Computed values

crystal & space group & case & method & remark & result & lab value \\
\hline
Sc$_4$CTe$_2$Se & P2/m, monoclinic & - & DFT (r2SCAN) & - & Sc 3d projected DOS at the Fermi level (states/eV per Sc atom) 0.67; C 2p projected DOS at the Fermi level (states/eV per C atom) 0.048; Te 5s projected DOS at the Fermi level (states/eV per Te atom) 0.003; Te 5p projected DOS at the Fermi level (states/eV per Te atom) 0.084; Se 4p projected DOS at the Fermi level (states/eV per Se atom) 0.040 & - \\
ZrIrBi & F$\bar{4}$3m, cubic & positive charge carriers (holes) & r2SCAN+SOC & The undoped crystal's own electrons and holes change the coefficient by 10 μV/K or more up to 10¹⁸ per cm³ at 600 K and up to 10¹⁹ at 900 K, and the second set's often at heavier doping and lower temperature too. Those values, of which some even have their sign reversed, hang on the gap, and on giving electrons and holes the same relaxation time. HSE06 gives these bands a gap of 0.77 eV & absolute Seebeck coefficient S(T = 300 K) at doping level N = 1e+18 cm⁻³ 484 uV/K; absolute Seebeck coefficient S(T = 300 K) at doping level N = 1e+19 cm⁻³ 289 uV/K; absolute Seebeck coefficient S(T = 300 K) at doping level N = 1e+20 cm⁻³ 121 uV/K; absolute Seebeck coefficient S(T = 300 K) at doping level N = 1e+21 cm⁻³ 60 uV/K & - \\
MgHgZn2S4 & I-42m & - & hybrid DFT (HSE06) & - & theoretical smallest direct band-gap energy E$_g$,dir 2.68 eV; theoretical band-gap energy (incl. SOC) 2.66 eV; theoretical minimum direct band gap with spin-orbit coupling 2.66 eV & - \\
Zn$_5$Al$_4$ & I4/mmm, tetragonal & - & DFT (r2SCAN) & metallic, and in good metals electrons carry most of the heat & K/μ 3.03; longitudinal sound velocity v$_L$ 4.97 km s⁻¹; shear-wave speed c$_s$ 2.38 km s⁻¹; v$_m$ 2.68 km s⁻¹; Θ$_D$ 322 K; amorphous limit of the lattice thermal conductivity 0.88 W/mK & - \\
CaMgIrGe$_2$ & I$\bar{4}$m2, tetragonal & - & DFT (r2SCAN) & - & theoretical band-gap energy (incl. SOC) 0.00 eV & - \\
HfC$_2$ & P6/mmm, hexagonal & - & DFT (r2SCAN) & - & formation energy from the elements 0.77 eV atom⁻¹ & - \\
Zn2SnO4 & Cmmm & - & r2SCAN+SOC & The undoped crystal's own electrons and holes change the coefficient by 10 μV/K or more up to 10¹⁸ per cm³ at 900 K, and the second set's often at heavier doping and lower temperature too. Those values hang on the gap, and on giving electrons and holes the same relaxation time. r2SCAN usually makes a gap too narrow. HSE06 gives these bands a gap of 2.49 eV & undoped Seebeck coefficient at 900 K -584 uV/K & - \\
HfZrTaCu & I4/mmm, tetragonal & - & DFT (PBEsol) & - & isotropic aggregate V$_S$ 1.808 km s⁻¹; elastic Debye temperature θ$_D$ 230.7 K & - \\
Ba$_2$Y(CO$_3$)$_2$F$_3$ & Pbcn, orthorhombic & - & DFT (r2SCAN) & - & ε$_∞$ 2.73; ε$_{ion}$ 5.96; index of refraction (n) 1.65; Δn 0.043; reflectance R (hν < E$_g$) 0.061; α$_{el}$ 17.0 Å³ per formula unit & - \\
C$_{15}$H$_{16}$O$_4$S & P$\bar{1}$, triclinic & - & r2SCAN+SOC & - & spin splitting ΔE$_{VB}$ 0.00 meV; α (VB spin splitting) 0.00 eV Å; spin-splitting energy ΔE (CB) 0.00 meV; SOC-induced spin-splitting parameter α (conduction band) 0.00 eV Å & - \\
RbLi3Se2 & C2/m & - & hybrid DFT (HSE06) & - & theoretical smallest direct band-gap energy E$_g$,dir 3.56 eV & - \\
Sr$_2$Cu(PO$_4$)$_2$ & C2/m, monoclinic & - & DFT (r2SCAN) & - & energy above the convex hull 0.0 meV/atom; cohesive energy 5.53 eV atom⁻¹; crystal density 3.85 g/cm^3 & - \\
C$_{20}$H$_{24}$F$_6$N$_6$O$_2$Si & P$\bar{1}$, triclinic & - & r2SCAN+rVV10 & - & principal component of the electric field gradient at the silicon site -1.69 ×10²¹ V/m²; quadrupole asymmetry parameter for silicon 0.19; principal component of the electric field gradient at the oxygen site -15.1 ×10²¹ V/m²; quadrupole asymmetry parameter for oxygen 0.79; abs(C$_Q$) for O 9.34 MHz; max. NQR freq. (O) 2.56 MHz & - \\
La$_2$SbSe & P4/mmm, tetragonal & - & DFT (r2SCAN) & - & density of states within about 0.4 eV of the Fermi energy 0.462 states/eV per atom; configurational energy (R$\bar{3}$m ordering taken as zero) 13.39 meV/atom & - \\
Ca$_2$CoNi$_3$P$_4$ & P$\bar{4}$m2, tetragonal & point defect $\mathrm{Ca_{Co}}$[0], supercell of 40 atoms & hybrid DFT (HSE06) & doubtful: the cells may be in different spin or electronic states, so their differences needn't come from the stated change & density of states within about 0.4 eV of the Fermi energy 0.304 states/eV per atom; spin polarization near the Fermi level 0.98 %; cell spin magnetic moment 5.364 μB & - \\
NbBeB & P63/mmc & - & DFT (r2SCAN) & - & volume 10.1 Å^3/atom & - \\
L12 TiPd3 & Pm-3m & - & PBEsol+DMFT & - & theoretical bandgap 0.00 eV & - \\
tetragonal AgInS$_2$(110) covered by tetragonal CuInSe$_2$(110), coincidence cell 2 & - & - & r2SCAN+rVV10 & - & separation work 1.13 J/m2; shortest interatomic distance across the interface 2.27 Å; interface dipole barrier -0.20 eV & - \\
titanite (calcium titanium silicate) & C2/c, monoclinic & - & hybrid DFT (HSE06) & - & ε$_∞$ 3.81; index of refraction (n) 1.95; Δn 0.182; reflectance R (hν < E$_g$) 0.104; α$_{el}$ 10.6 Å³ per formula unit & refractive index = 1.9 (sphene (titanite), at 589 nm, least principal value); CaTiSiO5 (titanite, P21/c): size of the birefringence = 0.121 (single crystal, at 589 nm, maximum birefringence) \\
MgNH & P6/m & N vacancy, site 6j at 0.14 0.63 0 & hybrid DFT (HSE06) & further charges may be stable & (0/+) thermodynamic transition level above the valence band edge 3.39 eV; donor ionization energy (0/+) 0.12 eV & - \\
Cs$_6$Ag$_3$Ta$_2$SbTe$_{12}$ & Fddd, orthorhombic & - & r2SCANh & - & volume 42.6 Å^3/atom & - \\
Sr$_2$TiO(AsO$_4$)$_2$ & Cc, monoclinic & - & DFT (r2SCAN) & - & energy above the convex hull 0.0 meV/atom; cohesive energy 5.35 eV atom⁻¹; crystal density 4.67 g/cm^3 & - \\
Sc$_2$MgFe & P4/mmm, tetragonal & - & DFT (r2SCAN) & - & abs(C$_Q$) for Mg 2.22 MHz; max. NQR freq. (Mg) 0.665 MHz; principal component of the electric field gradient at the iron site 2.38 ×10²¹ V/m²; quadrupole asymmetry parameter for iron 0.00 & - \\
TlCaGeBr$_5$ & C2/c, monoclinic & - & r2SCAN+rVV10 & - & principal component of the electric field gradient at the germanium site -3.87 ×10²¹ V/m²; quadrupole asymmetry parameter for germanium 0.19; abs(C$_Q$) for Ge 18.4 MHz; max. NQR freq. (Ge) 3.05 MHz & - \\
RbTlZrS$_3$ & P2$_1$/m, monoclinic & - & r2SCAN+rVV10 shifted to the HSE06 gap & - & long-wavelength refractive index 2.54; ε$_∞$ 6.48; index of refraction at 589 nm 2.86; birefringence in the long-wavelength limit 0.215; birefringence Δn at 589 nm 0.307; absorption threshold for vertical transitions at α = 1 μm⁻¹ 2.13 eV & - \\
(0001)-oriented BaRu$_2$O$_6$ surface & P$\bar{3}$1m, trigonal & outermost layer a half layer of Ba, subsurface 3 O, from the bulk band edges & hybrid DFT (HSE06) & - & CBM depth below vacuum 1.84 eV & - \\
Sc$_3$Sn & Pm$\bar{3}$m, cubic & - & DFT (PBEsol) & - & density of states within about 0.2 eV of the Fermi energy 1.960 states/eV per atom; Fermi velocity averaged over the Fermi surface 1.937 10⁵ m/s; modulus of rigidity (Hill average) 32.88 GPa; aggregate Young's modulus Y (VRH) 85.27 GPa; C11 98.92 GPa; C12 55.44 GPa & - \\
α-CaF$_2$(110) covered by cubic ZnS(110) & - & - & r2SCAN+rVV10 & - & separation work 0.802 J/m2; shortest interatomic distance across the interface 2.08 Å; potential step due to the interface dipole 1.96 eV & - \\
SmPdGe & Cmcm, orthorhombic & - & PET-OMat-S (machine-learned potential) & - & modulus of rigidity (Hill average) 34.63 GPa; aggregate Young's modulus Y (VRH) 91.80 GPa; highest Γ-point phonon frequency of the simulation cell 207.9 cm^-1; ν (Hill average) 0.326; polycrystalline longitudinal elastic wave velocity v$_l$ 3.930 km s⁻¹; isotropic aggregate V$_S$ 1.999 km s⁻¹ & - \\
SrGeOsO$_6$ & C2, monoclinic & - & r2SCAN shifted to the HSE06 gap & - & theoretical offset of the absorption onset above the band gap 0.01 eV; absorption threshold for vertical transitions at α = 10 μm⁻¹ 1.88 eV; linear absorption coefficient (direct transitions, 589 nm) 0.79 per μm; theoretical maximum power conversion efficiency of a 0.5 μm thick solar cell from direct absorption 24.8 % & - \\
Rh$_3$Se$_8$/SiGe(001) metal-semiconductor junction & - & - & r2SCAN with HSE06 band edges & this method failed its lab check & n-type Schottky barrier 0.41 eV; p-type Schottky barrier 0.62 eV & - \\
Ba$_3$Ga$_2$ & P4/mbm, tetragonal & point defect $\mathrm{H_{i}}$[0], supercell size: 40 atoms, chemical potential limit: Ba-rich & DFT (PBEsol) & - & ΔE$_f$ -0.84 eV & - \\